Calculated properties

1. post-perovskite CaSnO₃: PET-MAD-S 1.6 (machine-learned potential) average lattice thermal conductivity at 300 K 13.37 W/m-K, direction-averaged lattice contribution to the thermal conductivity at 300 K with every element isotopically pure 13.64 W/m-K [measured: CaSnO3 (Pnma): thermal conductivity = 0.03 W/(cm K) (ceramic, 337.4 K, sample density 5.08 g/cm3, water absorption 0.57%, longitudinal heat flow)]
2. AlB5N6 (P3m1), at 5 GPa: PET-OMat-S (machine-learned potential) average lattice thermal conductivity at 300 K 204.3 W/m-K, lattice thermal conductivity κ⊥ (normal to c) at 300 K 261.6 W/m-K, c-axis phonon thermal conductivity κph at T = 300 K 89.80 W/m-K, direction-averaged lattice contribution to the thermal conductivity at 300 K with every element isotopically pure 254.6 W/m-K
3. wurtzite GaP (P63mc), +3% biaxial strain in the (11-20) plane: PET-MAD-S 1.6 (machine-learned potential) average lattice thermal conductivity at 300 K 59.39 W/m-K, lattice thermal conductivity κ⊥ (normal to c) at 300 K 62.44 W/m-K, c-axis phonon thermal conductivity κph at T = 300 K 53.29 W/m-K, direction-averaged lattice contribution to the thermal conductivity at 300 K with every element isotopically pure 62.58 W/m-K [measured: GaP (F-43m): thermal conductivity = 110 W/(m K) (298 K, undoped); unstrained GaP (cubic, F-43m): thermal conductivity = 0.77 W/(cm K) (300 K)]
4. ordered Mg₀.₅Cd₀.₅Te (P-4m2), +1.5% biaxial strain parallel to (001): PET-MAD-S 1.6 (machine-learned potential) average lattice thermal conductivity at 300 K 6.593 W/m-K, lattice thermal conductivity κ⊥ (normal to c) at 300 K 6.902 W/m-K, c-axis phonon thermal conductivity κph at T = 300 K 5.976 W/m-K, direction-averaged lattice contribution to the thermal conductivity at 300 K with every element isotopically pure 6.769 W/m-K
5. CaF₂ (Pnma): PET-MAD-S 1.6 (machine-learned potential) average lattice thermal conductivity at 300 K 2.876 W/m-K, direction-averaged lattice contribution to the thermal conductivity at 300 K with every element isotopically pure 2.880 W/m-K [measured: CaF2 (Fm-3m): thermal conductivity = 10 W/(m K) (300 K)]
6. Al2AsSb (I-42d), -1.2% biaxial strain in the (001) plane: PET-MAD-S 1.6 (machine-learned potential) average lattice thermal conductivity at 300 K 31.91 W/m-K, lattice thermal conductivity κ⊥ (normal to c) at 300 K 32.50 W/m-K, c-axis phonon thermal conductivity κph at T = 300 K 30.73 W/m-K, direction-averaged lattice contribution to the thermal conductivity at 300 K with every element isotopically pure 32.41 W/m-K
7. SnSi₂C₃ (Imm2): PET-OMAD-S (machine-learned potential) average lattice thermal conductivity at 300 K 127.3 W/m-K, direction-averaged lattice contribution to the thermal conductivity at 300 K with every element isotopically pure 150.4 W/m-K
8. monoclinic Ga₂O₃, [010] axis strained uniaxially by -1%: PET-MAD-S 1.6 (machine-learned potential) average lattice thermal conductivity at 300 K 18.66 W/m-K, direction-averaged lattice contribution to the thermal conductivity at 300 K with every element isotopically pure 18.86 W/m-K [measured: unstrained Ga2O3 (β, C2/m): thermal conductivity = 21 W/(m K)]
9. 2H-AgGaO₂: GGA-PBEsol average lattice thermal conductivity at 300 K 22.52 W/m-K, lattice thermal conductivity κ⊥ (normal to c) at 300 K 20.16 W/m-K, c-axis phonon thermal conductivity κph at T = 300 K 27.24 W/m-K, direction-averaged lattice contribution to the thermal conductivity at 300 K with every element isotopically pure 22.82 W/m-K
10. M-type LuTaO₄: PET-OMAD-S (machine-learned potential) average lattice thermal conductivity at 300 K 2.236 W/m-K, direction-averaged lattice contribution to the thermal conductivity at 300 K with every element isotopically pure 2.237 W/m-K
11. NaPt₂Se₃ (R-3m): GGA-PBEsol (remark: doubtful: two programs disagree under PBEsol) average lattice thermal conductivity at 300 K 2.755 W/m-K, direction-averaged lattice contribution to the thermal conductivity at 300 K with every element isotopically pure 2.808 W/m-K
12. AlB₂N₃ (Cmc2₁), at 4 GPa: PET-MAD-S 1.6 (machine-learned potential) average lattice thermal conductivity at 300 K 119.8 W/m-K, direction-averaged lattice contribution to the thermal conductivity at 300 K with every element isotopically pure 124.8 W/m-K